Calculated properties

crystal & symmetry & theory & result \\
\hline
orthorhombic TaIr & Pmma, #51 & r2SCAN & Drude plasma energy ħΩ_p 5.34 eV; √⟨v_F²⟩ 4.99 ×10⁵ m/s; ρ·λ 9.15 ×10⁻¹⁶ Ω m²; plasma frequency along the direction where it is lowest 4.26 eV; largest principal value of ω$_p$ 6.33 eV; ρλ along the most favorable axis 6.55 ×10⁻¹⁶ Ω m² \\
cubic Ba$_2$Mg$_6$PdZn & Fm$\bar{3}$m, #225 & r2SCAN & Drude plasma energy ħΩ_p 2.70 eV; √⟨v_F²⟩ 4.84 ×10⁵ m/s; ρ·λ 35.4 ×10⁻¹⁶ Ω m²; current spin polarisation P 31 % \\
Ti4Bi2N & I4/mmm & r2SCAN & Drude plasma energy ħΩ_p 2.30 eV; √⟨v_F²⟩ 2.68 ×10⁵ m/s; ρ·λ 26.9 ×10⁻¹⁶ Ω m²; plasma frequency along the direction where it is lowest 1.01 eV; largest principal value of ω$_p$ 2.73 eV; ρλ along the most favorable axis 19.4 ×10⁻¹⁶ Ω m² \\